| crystal | symmetry | case | method | remark | result |
|---|---|---|---|---|---|
| Cs₈CmO₆ | P1̄ | - | r2SCAN+rVV10 | - | Cm magnetic moment 5.61 Bohr magnetons |
| Cu₂Ga₇Y₃ | Cmmm | - | r²SCAN | - | mean atoms-in-molecules (AIM) basin volume for Y 16.0 Å3; mean atoms-in-molecules (AIM) basin volume for Cu 16.9 Å3; mean atoms-in-molecules (AIM) basin volume for Ga 20.2 Å3 |
| Rb₂Se₂ | P6̄2m | p-type conduction | HSE06 + spin-orbit coupling | - | (S²σ/τ)_max at T = 300 K 10 ×10¹⁰ W/(m K² s); (S²σ/τ)_max at T = 600 K 22 ×10¹⁰ W/(m K² s); (S²σ/τ)_max at T = 900 K 28 ×10¹⁰ W/(m K² s) |
| Ca2Hf2TiSn3O14 | Cc | - | HSE | - | computed energy gap 4.69 eV |
| Sr2CaTe3 | Immm | at 600 K | r2SCAN+rVV10 | - | median mean free path of heat carriers 15 nm; median vg (heat carriers) 1.9 km s⁻¹; median lifetime of heat-carrying phonons 7.4 ps |
| Li₂Se₄SnTh | P2/m | - | r2SCAN + spin-orbit coupling | - | spin splitting of the valence band 0.00 meV; linear-in-k valence-band spin-splitting parameter 0.00 eV Å; spin-splitting energy ΔE (CB) 0.00 meV; coefficient α of the linear-in-k spin splitting in the conduction band 0.00 eV Å |
| Br₂Sr₂Te | P3̄m1 | - | r2SCAN+rVV10 | - | phonon thermal conductivity κph in the direction where it is highest, from the Boltzmann equation with r2SCAN at 300 K 1.18 W m⁻¹ K⁻¹ |
| O₈SnSrV₂ | C2/c | p-type conduction | HSE06 + spin-orbit coupling | - | Seebeck coefficient S at T = 300 K and doping concentration 1e+18 cm⁻³ 698 μV/K; Seebeck coefficient S at T = 300 K and doping concentration 1e+19 cm⁻³ 500 μV/K; Seebeck coefficient S at T = 300 K and doping concentration 1e+20 cm⁻³ 304 μV/K; Seebeck coefficient S at T = 300 K and doping concentration 1e+21 cm⁻³ 125 μV/K |
| Pt₂Zn | I4/mmm | - | r²SCAN | - | volume 14.5 Å3/atom |
| MgTe2O5 | Pbcn | - | BLYP | - | clamped-ion dielectric permittivity ε(∞) 4.27 |
| Al3Co2 | P-3m1 | - | r²SCAN | - | heat of formation -0.36 eV per atom |
| BC₄CuN₄ | P4̄3m | -4.5% uniaxial strain along [001] | GGA-PBEsol | without LO-TO splitting | maximum zone-center phonon frequency (no LO-TO splitting) 2268 cm-1 |
| Li₂O₃Ta | Immm | - | r²SCAN | - | absorption cross section per unit volume of a small sphere in water from 400 to 700 nm 24 μm²/μm³; absorption cross section per unit volume of a small sphere in water from 700 to 1350 nm 13 μm²/μm³ |
| Cu₂S₄SiSr(001) slab | I4̄2m | half a plane of Cu termination above 2 S, from the bulk band edges | HSE | - | E_vac − E_CBM 3.13 eV |
| Al₂Ca₂O₅ | Fmmm | calcium antisite on the aluminum site, site 8g at 0.32 0 0 | HSE | further charges may be stable | trap level Et − Ev (1+/0) 0.24 eV; trap depth Ec − Et (1+/0) 4.92 eV; trap level Et − Ev (0/1-) 0.69 eV; trap depth Ec − Et (0/1-) 4.47 eV |
| TiVW | P1̄ | - | r²SCAN | - | intraband plasma frequency 4.47 eV; rms Fermi velocity ⟨v_F²⟩^(1/2) 3.29 ×10⁵ m/s; product of resistivity and mean free path 8.93 ×10⁻¹⁶ Ω m²; plasma frequency along the direction where it is lowest 3.54 eV; largest intraband plasma frequency 5.30 eV; ρ × λ (best axis) 6.62 ×10⁻¹⁶ Ω m² |
| AlInP₂(100) [P4̄m2] [zincblende (110)]/CdGeAs₂(110) [I4̄2d], fit 2 | - | - | HSE | this method missed its lab check | valence band offset Ev(AlInP₂) − Ev(CdGeAs₂) -0.68 eV; conduction band offset Ec(AlInP₂) − Ec(CdGeAs₂) 1.05 eV |
| MoPt2Cu | P4/mmm | - | GGA-PBEsol | - | elastic modulus C13 198.8 GPa; elastic modulus C33 338.9 GPa; elastic modulus C44 144.6 GPa; Poisson's ratio νH in the Hill approximation 0.293; aggregate compressional wave velocity VP 5.078 km s⁻¹; transverse elastic wave velocity in the polycrystal 2.747 km s⁻¹ |
| LuCuO3 | Pnma | - | r²SCAN | - | formation energy relative to the convex hull 47 meV atom⁻¹; cohesive energy 5.59 eV per atom; D_calc 8.80 g/cm3 |
| GaKS₃SeSn | P1 | - | SevenNet-l3i5 (machine-learned potential) | - | softest optical mode frequency at q = 0 (negative if unstable) 51.75 cm-1 |
| Au₂CuY₃ | P3̄m1 | - | r²SCAN | - | imaginary dielectric function ε2 (interband only) at 3 eV 7.0; imaginary dielectric function ε2 (interband only) at 5 eV 7.0 |
| Pt2TiO6 | P42/mnm | (111) surface | r²SCAN | may be polar | E_surf 1.65 J m⁻² |
| Au2O(SeO3)2 | Pba2 | Ni on Au's site | r2SCAN+rVV10 with HSE06 band edges | - | zero-phonon transition energy for hole capture by the q = -1 defect 1.91 eV; Franck-Condon shift dFC for capture of a hole by a center of charge -1 0.19 eV; average phonon energy for hole capture in charge state -1 80 meV; classical activation energy for non-radiative capture of a hole by the defect with charge -1 3.95 eV; PL peak position for radiative hole capture by the -1 charge state 1.72 eV; emission FWHM at 300 K for hole capture in charge state -1 0.30 eV |
| AgTaCu2 | P-6m2 | - | HSE | - | computed energy gap 0.00 eV |